formula	space group	system	method	remark	result
chalcopyrite silver indium ditelluride	-	mobile holes (h⁺)	HSE06 with spin–orbit coupling	-	absolute Seebeck coefficient S(T = 300 K) at doping level N = 1e+18 cm⁻³ 418 μV K⁻¹; absolute Seebeck coefficient S(T = 300 K) at doping level N = 1e+19 cm⁻³ 238 μV K⁻¹; absolute Seebeck coefficient S(T = 300 K) at doping level N = 1e+20 cm⁻³ 95 μV K⁻¹; absolute Seebeck coefficient S(T = 300 K) at doping level N = 1e+21 cm⁻³ 27 μV K⁻¹
Sc4As3Te	No. 65	-	DFT (r2SCAN)	-	absorption cross section per unit volume of a small sphere in water from 400 to 700 nm 11 μm²/μm³; absorption cross section per unit volume of a small sphere in water from 700 to 1350 nm 6.0 μm²/μm³
ScMoB3	No. 63	-	DFT (r2SCAN)	-	unscreened free-carrier plasma energy ħω_p 3.57 eV; unscreened plasma energy (minimum over polarisation directions) 2.98 eV; lowest plasmon frequency 22.50 eV; solar absorptance of an opaque sample 44 %; visible light transmittance of a 10 nm film 24 %; hyperbolic window width 0.00 eV
LaAl0.25Sc0.75O3/PbTiO3 on SrTiO3(001)	-	-	a dielectric-dependent hybrid with spin–orbit coupling	-	VBM of LaAl0.25Sc0.75O3 relative to PbTiO3 -0.990 eV; calculated energy gap of LaAl0.25Sc0.75O3 6.288 eV; calculated energy gap of PbTiO3 2.410 eV
UPo3	No. 11	-	r2SCAN+rVV10	-	U-site μ_spin magnitude (incl. SOC) 2.13 μB
Y4SbPTe2	No. 10	-	r2SCAN+rVV10	-	Y 4d partial density of states at the Fermi level per eV per Y atom 0.67; Sb 5s partial density of states at the Fermi level per eV per Sb atom 0.004; Sb 5p partial density of states at the Fermi level per eV per Sb atom 0.088; P 3p partial density of states at the Fermi level per eV per P atom 0.058; Te 5s partial density of states at the Fermi level per eV per Te atom 0.004; Te 5p partial density of states at the Fermi level per eV per Te atom 0.089
HgCdS2	No. 160	mobile holes (h⁺)	HSE06 with spin–orbit coupling	-	absolute Seebeck coefficient S(T = 900 K) at doping level N = 1e+18 cm⁻³ 706 μV K⁻¹; absolute Seebeck coefficient S(T = 900 K) at doping level N = 1e+19 cm⁻³ 519 μV K⁻¹; absolute Seebeck coefficient S(T = 900 K) at doping level N = 1e+20 cm⁻³ 323 μV K⁻¹; absolute Seebeck coefficient S(T = 900 K) at doping level N = 1e+21 cm⁻³ 144 μV K⁻¹
Mg6GeO8	No. 225	-	DFT (PBEsol)	-	Poisson's ratio (Voigt–Reuss–Hill average) 0.204; polycrystalline longitudinal sound velocity 8.535 km s⁻¹; S-wave velocity of the polycrystalline material 5.202 km s⁻¹; θD from the mean sound velocity 796.6 K
indium tin silicon oxide glass (Sn/(In+Sn+Si) = 0.2, Si/(In+Sn+Si) = 0.06)	-	-	r2SCAN+rVV10	a learned potential made the glass	ρ 6.590 g/cm^3; Young's modulus E 106.434 GPa; mean cation coordination number 5.599; mean nearest-neighbour bond distance 2.119 Å; energy of formation -1.854 eV per atom
Be2SeS	P-42c	-	DFT (r2SCAN)	-	calculated direct band gap 3.08 eV
NiCu3	No. 166	-	DFT (r2SCAN)	-	magnitude of e²qQ/h at the Cu site 5.37 MHz; highest zero-field quadrupole resonance frequency of the Cu nuclei 2.71 MHz
AgRuF5	C2/c	-	DFT (r2SCAN)	-	ΔE to next VB (same spin) 0.00 eV
LuPb2(101) surface	No. 139	10.9 Å thick	PBEsol+D3(BJ)	-	calculated Eg 0.0 eV
bismuth copper oxysulfide	No. 129	mobile holes (h⁺)	r2SCAN with spin–orbit coupling	The undoped crystal's own electrons and holes change the coefficient by 10 μV/K or more up to 10¹⁹ per cm³ at 600 K and up to 10²⁰ at 900 K, and the second set's often at heavier doping and lower temperature too. Those values, of which some even have their sign reversed, hang on the gap, and on giving electrons and holes the same relaxation time. r2SCAN usually makes a gap too narrow. HSE06 gives these bands a gap of 0.97 eV	maximum power factor per unit relaxation time (PF/τ) at 300 K 25 ×10¹⁰ W/(m K² s); maximum power factor per unit relaxation time (PF/τ) at 600 K 44 ×10¹⁰ W/(m K² s); maximum power factor per unit relaxation time (PF/τ) at 900 K 57 ×10¹⁰ W/(m K² s)
MgHgSe2	No. 115	Hg self-interstitial, growth conditions most conducive to defect formation	r2SCAN+rVV10 with HSE06 band edges	further charges may be stable	defect formation energy at mid-gap 0.88 eV
TmLuCu2O2Se2	P4mm	-	hybrid DFT (HSE06)	4f levels left out	calculated Eg 2.3 eV